compound; space group; system; expt.; method; remark; result
trigonal Mg₄Ta₂O₉(0001) on top of rhombohedral Ga₂O₃(0001); -; -; -; r2SCAN+rVV10; -; "separation work 2.97 J/m^2; minimum distance across the interface d_min 2.06 Å; interface dipole (ID) -2.80 eV"
rhombohedral InTl₃O₆; #148; -; -; r2SCAN+SOC; -; r2SCAN band gap with spin-orbit coupling 0.09 eV
tetragonal Bi₂Ag₂O₂SeS; #99; -; -; HSE06+SOC; -; "Seebeck coefficient along a at zero doping and T = 600 K -288 μV K⁻¹; Seebeck coefficient along a at zero doping and T = 900 K -235 μV K⁻¹; undoped c-axis Seebeck coefficient at 600 K -385 μV K⁻¹; undoped c-axis Seebeck coefficient at 900 K -276 μV K⁻¹"
orthorhombic NiY₇S₅; #63; -; -; r2SCAN meta-GGA; -; "average Bader volume of Y 17.2 Å3; average Bader volume of Ni 35.5 Å3; average Bader volume of S 26.8 Å3"
triclinic CuZrF₆ (copper(II) hexafluorozirconate); #2; -; -; r2SCAN meta-GGA; -; net magnetization 0.00 Bohr magnetons per atom
cubic TiZr₃N₄; #221; -; -; r2SCAN meta-GGA; -; "Zr 4d partial density of states at the Fermi level per eV per Zr atom 0.43; Ti 3d partial density of states at the Fermi level per eV per Ti atom 1.14; N 2p partial density of states at the Fermi level per eV per N atom 0.11"
tetragonal VTaTiO₆; #102; -; -; r2SCAN meta-GGA; -; E_f -3.08 eV per atom
orthorhombic PdV₂; #69; -; -; HSE12s; -; "near-Fermi-level density of states (DOS, window half-width ≈ 0.2 eV) 0.700 states/eV per atom; mean Fermi speed 4.537 10⁵ m/s"
tetragonal AlGa₂Ir₃; #123; -; -; DFT (PBEsol); -; room-temperature resistivity 10.6 μΩ·cm
monoclinic CdSbSe₂Cl; #12; -; -; r2SCAN+rVV10; -; effective mass of electrons 0.30 m₀
rhombohedral PdMgLa₂O₆; #148; -; -; r2SCAN meta-GGA; -; "O c-axis RMS displacement at 298 K 0.114 Å; root-mean-square displacement of oxygen perpendicular to the c axis at 298 K 0.092 Å"
orthorhombic La₅P₄Se; #71; (011) face, outermost layer half a layer of Se, subsurface La; -; r2SCAN+rVV10; -; surface formation energy 1.06 J/m^2
orthorhombic TeO₂ (tellurium dioxide); #43; -; -; r2SCAN meta-GGA; -; "powder SHG coefficient 4.00 pm/V; largest nonlinear optical coefficient d with fundamental and second harmonic polarised in the same direction 6.25 pm/V; Miller δ 0.102 pm/V"
AuIn4; Ccce; -; -; r2SCAN meta-GGA; -; DOS at E_F 0.40 per eV per atom
tetragonal RuY₂; #140; -; -; r2SCAN meta-GGA; -; "Y 4d partial density of states at the Fermi level per eV per Y atom 0.62; Ru 4d partial density of states at the Fermi level per eV per Ru atom 0.31"
orthorhombic AuRhBa₂; #38; -; -; r2SCAN meta-GGA; -; "lightness in the CIE L*a*b* color space 76; colour parameter a* 0.00; CIE b* 0.00; chroma (C*_ab) 0.00"
hexagonal Re₄Hf₉As; #194; -; -; r2SCAN, for the best-conducting or the mean polarisation; above a zero of ε1 at 0.46 eV that is too damped to count; lowest plasmon energy (best-conducting or mean polarization) 19.98 eV
trigonal Ga₂Pt₂ScSr; #164; -; -; SCAN+rVV10; -; V/N 20.1 Å^3/atom
orthorhombic CrTe₂ (chromium ditelluride); #58; -; -; DFT (PBEsol); not the ground state; V/N 23.1 Å^3/atom
monoclinic As₂S₅ (arsenic(V) sulfide); #15; -; -; r2SCAN+rVV10; -; "mean on-site interatomic force constant (IFC) for As 174 N/m; mean on-site interatomic force constant (IFC) for S 135 N/m"
a-Fe₅₉Co₂₃B₁₂Al₆; -; -; -; r2SCAN meta-GGA; a learned potential made the glass; "harmonic specific heat at 500 K 0.483 J/g·K; harmonic specific heat at 600 K 0.489 J/g·K"
orthorhombic GaAsO₄ (gallium orthoarsenate); #20; -; -; r2SCAN meta-GGA; signs depend on the cell's orientation; "linear electro-optic coefficient r63 0.36 pm/V; linear electro-optic coefficient r52 0.30 pm/V; linear electro-optic coefficient r41 -0.29 pm/V"
Ba3P2Se8; R-3m; -; -; HSE06 hybrid DFT; -; calculated band gap 1.39 eV
R-3m PtCoO2(0001) on P4/nmm PrSF(001); -; -; -; r2SCAN+rVV10; this method failed a lab check: work of separation; separation work 2.92 J/m^2
monoclinic Nd₄N₂Se₃; #15; -; -; HSE06 hybrid DFT; 4f levels left out; calculated band gap 2.14 eV
orthorhombic CuLi₇Si₂; #62; -; -; r2SCAN meta-GGA; -; E_f -0.25 eV per atom
Ta4RuRh5; P-1; -; -; r2SCAN meta-GGA; -; "interband ε_2 at 3 eV 25; interband ε_2 at 5 eV 15"
rhombohedral Sc₂SeS; #166; -; -; r2SCAN meta-GGA; -; "near-Fermi-level density of states (DOS, window half-width ≈ 0.2 eV) 0.491 states/eV per atom; mean Fermi speed 4.111 10⁵ m/s; direction-averaged Drude plasma frequency 3.821 eV; ħω_p,ab 4.333 eV; intraband plasma frequency ω_p (E ∥ c) 2.501 eV; orientationally averaged ρλ figure of merit 17.64 10⁻¹⁶ Ω m²"
LaCuZnP2; P3m1; -; -; r2SCAN meta-GGA; -; net magnetization 0.00 Bohr magnetons per atom
monoclinic Bi₄O₅Br₂; #4; -; -; r2SCAN meta-GGA; -; "number of electrons in occupied 4p states per Br atom 5.6; mean energy of the filled bromine 4p states measured from the valence band edge -1.04 eV"
low cordierite Al₄Mg₂Si₅O₁₈; -; -; refractive index = 1.549 (cordierite, orthorhombic, at 589 nm), size of the birefringence = 0.01 (cordierite); HSE06 hybrid DFT; -; "ε_∞ 2.27; refractive index (RI) 1.51; n_max − n_min 0.004; electronic zero-frequency reflectivity R(0) 0.041; electronic polarisability 27.6 Å³ per formula unit"
tetragonal PbSe₂ (lead diselenide); #140; -; -; r2SCAN+SOC; The undoped crystal's own electrons and holes change the coefficient by 10 μV/K or more up to 10²⁰ per cm³ at 300 K, up to 10²⁰ at 600 K and up to 10²⁰ at 900 K, and the second set's often at heavier doping and lower temperature too. Those values, of which some even have their sign reversed, hang on the overlap, and on giving electrons and holes the same relaxation time. r2SCAN can close a real gap. HSE06 gives these bands no gap; "Seebeck coefficient along a at zero doping and T = 300 K -25 μV K⁻¹; Seebeck coefficient along a at zero doping and T = 600 K -14 μV K⁻¹; Seebeck coefficient along a at zero doping and T = 900 K -7 μV K⁻¹; undoped c-axis Seebeck coefficient at room temperature -31 μV K⁻¹; undoped c-axis Seebeck coefficient at 600 K -50 μV K⁻¹; undoped c-axis Seebeck coefficient at 900 K -64 μV K⁻¹"